DFT results

tetragonal Ni5SiP (space group P4/mmm) | DFT-PBEsol | softest optical mode frequency at q = 0 (negative if unstable): 151.3 cm-1
Sn5Te6 (space group C2/m), (110) surface, 6.2 Å film | HSEsol | electron work function: 4.74 eV
orthorhombic PaVO4 (space group Cmmm) | hybrid DFT (HSE06) | calculated band gap E_g: 2.42 eV
CaMgSeS (space group Amm2), -3.6% uniaxial strain along [010], other dimensions held | DFT (r2SCAN) | ΔE vs. the undeformed cell: 8.631 meV atom⁻¹ | tension-positive uniaxial stress: -3.349 GPa
tetragonal Mg3TaIr4 (space group P4/mmm) | DFT (r2SCAN) | magnetic moment per atom: 0.00 μ_B/atom
tetragonal PdTl2 (space group I4/mcm) | DFT (r2SCAN) | density ρ: 12.65 g/cm³ | decomposition energy (negative if stable): 5 meV atom⁻¹ | cohesive energy per atom: 2.92 eV/atom | total density of states (TDOS) at E_F: 0.40 per eV per atom
AgCu3I4 (space group P-43m) | DFT (r2SCAN) | calculated band gap E_g: 1.55 eV
MgIn15Bi4 (space group P4/mmm) | r²SCAN+rVV10 | L* value: 92 | CIE a*: 0.00 | colour coordinate b*: 1 | CIELAB chroma C*: 1
PtOCl3 (space group P2/c) | r²SCAN+rVV10 | principal component of the electric field gradient at the oxygen site: -24.2 ×10²¹ V/m² | (V_xx − V_yy)/V_zz at the O site: 0.81 | size of the O NMR quadrupolar coupling C_Q: 15.0 MHz | max. NQR freq. (O): 4.09 MHz
trigonal RuGe4 (space group P3121) | optB88-vdW (remark: doubtful: the average over energy may be far from the value at the Fermi level itself, and can even change the other way) | electronic DOS in a window of about ±0.4 eV centered on the Fermi energy: 0.432 states/eV per atom
monoclinic K2MoO4 (space group C2/m) | DFT (r2SCAN) | electron effective mass m_e* along the b direction: 2.1 m0 | electron effective mass along the a axis: 2.7 m0
orthorhombic Y2Mo3O12 (space group Pba2), hole self-trapping | DFT (r2SCAN) | trapping energy: 0.66 eV | level energy relative to the VBM (E − E_VBM): 1.62 eV | lattice distortion energy: 0.96 eV | migration barrier: 0.66 eV